First-principles data

Sc2HfInC [P4/mmm] / DFT (PBEsol) / volume of the unit cell 90.01 Å³ / number of formula units Z 1 / volume per atom 18.00 Å³
InZr4N2S [P-6m2] / r2SCAN meta-GGA / unit cell volume 130.0 Å³ / number of atoms in the cell 8
Ta2V2WMn [P4mm] / r2SCAN meta-GGA / volume of the unit cell 88.71 Å³ / number of atoms in the cell 6
Hf4CrC2Te [P-6m2] / PET-OMat-S (machine-learned potential) / conventional cell volume (8 atoms) 134.4 Å³